Simulation summary

VW2 [C2/m] was studied in HSE06, where its min. optical phonon freq. at Γ (imag. as negative) equals 156.2 1/cm.

La$_2$Ni$_2$Sb [No. 127] was studied in r2SCAN, where its product of resistivity and electron mean free path along the least favourable axis equals 31.3 ×10⁻¹⁶ Ω m².

Within r2SCAN+rVV10, tetragonal YSi$_2$(001) covered by cubic MgPd(100) is found to have a work of separation (WoS) of 3.51 J m⁻², a d$_{min}$ (film–substrate) of 2.32 Å and a contact potential across the interface of 0.0258 eV.

CsB$_7$O$_{10}$(OH)$_2$ [No. 15] was studied in r2SCAN, where its density-of-states mass of conduction electrons equals 0.56 mₑ, its effective density of states at the conduction band edge at 300 K equals 1.1e+19 per cm³, its energy distance from the lowest conduction band to the next equals 0.61 eV, its hole effective mass m$_h$* equals 13 mₑ, its valence band DOS mass equals 11 mₑ and its effective density of states in the valence band at 300 K equals 9.2e+20 per cm³.